Compound; Space group; Case; Theory; Remark; Result
Ag3Au; I4/mmm; -; r2SCAN; -; "single-crystal elastic constant C11 137 GPa; single-crystal elastic constant C12 103 GPa; single-crystal elastic constant C13 103 GPa; single-crystal elastic constant C33 137 GPa; single-crystal elastic constant C44 44.0 GPa; single-crystal elastic constant C66 43.0 GPa"
K2Mg3SiP4; C222; -; r2SCAN's bands fitted to HSE06's (with spin-orbit coupling); -; band gap used in the calculation (HSE06 with spin-orbit coupling) 1.97 eV
Fe5Co2Ni; Cmm2; -2% uniaxial strain along [100]; r2SCAN; -; "near-Fermi-level density of states (DOS, window half-width ≈ 0.2 eV) 0.677 states/eV per atom; spin polarization near E_F -61.15 %; largest atomic spin magnetic moment 2.724 μB"
orthorhombic Nb₂Sr₂O₇; No. 63; -; r2SCAN; -; "electron DOS effective mass 0.89 m0; N_C (300 K) 2.1e+19 cm^-3; energy of the next conduction band above the lowest one 0.27 eV; m_h* 3.5 m0; hole density-of-states effective mass 8.4 m0; effective density of states in the valence band at 300 K 6.1e+20 cm^-3"
monoclinic C₁₆H₁₄NPS₂; No. 7; -; r2SCAN+rVV10 shifted to the HSE06 gap; -; "n (E ∥ b, λ = 589 nm) 1.88; index of refraction at 27° to the a-axis for a wavelength of 589 nm 1.91; n(589 nm) at 43° from c 2.11"
hexagonal Zn₂AuAg₃Mg₃; No. 189; -; r2SCAN; -; calculated band gap E_g 0.00 eV
amorphous Zr₃₃.₃₃O₆₆.₆₇ (at.%); -; Cl substituting for O (Cl_O); HSE06; "this method missed its lab check; a learned potential made the glass; only 2 of 6 sites gave a value"; trap level σ over sites (vertical transition 0 → +1, energies from E_v) 0.06 eV
Ga3Al2P3S3; Pmm2; O on P's site, site 2g at 0 0.17 0.24; r2SCAN with HSE06 band edges; further charges may be stable; full width at half maximum of the emission band at 300 K for hole capture at charge -1 0.50 eV
monoclinic AuAgSe₄; No. 11; -; r2SCAN+rVV10; -; "spectral reflectance R(λ) at 450 nm 48 %; spectral reflectance R(λ) at 550 nm 47 %; spectral reflectance R(λ) at 633 nm 44 %; spectral reflectance R(λ) at 650 nm 44 %"
monoclinic Ga₂Ag₅; No. 15; -; r2SCAN; -; "mean Ag Bader volume 17.4 Å³; mean Ga Bader volume 15.6 Å³"
hexagonal GaCdNd; No. 189; -; r2SCAN + spin-orbit coupling; The undoped crystal's own electrons and holes change the coefficient by 10 μV/K or more up to 10²⁰ per cm³ at 300 K, up to 10²¹ at 600 K and up to 10²¹ at 900 K, and the second set's often at heavier doping and lower temperature too. Those values, of which some even have their sign reversed, hang on the overlap, and on giving electrons and holes the same relaxation time. r2SCAN can close a real gap. In the DFT code and without spin-orbit coupling, HSE06 gives these bands no gap; "intrinsic carrier concentration at 300 K 2.5e+20 cm^-3; intrinsic carrier concentration at 600 K 3.1e+20 cm^-3; intrinsic carrier concentration at 900 K 4.3e+20 cm^-3"
tetragonal Al₈Ni₄Co₃Mn; No. 139; -; rVV10; -; E_f -0.58 eV per atom
scheelite-type BiLiF₄; -; -; r2SCAN; -; "electron-phonon contribution to the band gap temperature coefficient at 300 K (fixed lattice) -1.50 meV/K; zero-point vibrational correction to the bandgap without lattice expansion -872 meV; phonon-induced band gap shift at 300 K (fixed lattice, including zero-point motion) -1110 meV"
lead(111)/Al-ended titanium aluminum carbide 312 (0001) interface; -; -; r2SCAN+rVV10; -; "ideal work of separation (W_sep) 1.31 J/m^2; W_ad (capped at 2γ_metal) 0.931 J/m^2; Young contact angle θ_Y 0 deg; interfacial distance 2.53 Å"
Eu3Ta2O8; I41/a; -; r2SCAN; -; magnetization M 1.62 μ_B/atom
Fe2NiCu; P4mm; -; r2SCAN; -; "V_zz(Ni) 0.78 ×10²¹ V/m²; EFG asymmetry parameter η at the Ni site 0.00; magnitude of the Ni quadrupole coupling constant 3.07 MHz; position of the highest-frequency peak in the nickel NQR spectrum 1.54 MHz; V_zz(Cu) -0.39 ×10²¹ V/m²; EFG asymmetry parameter η at the Cu site 0.00"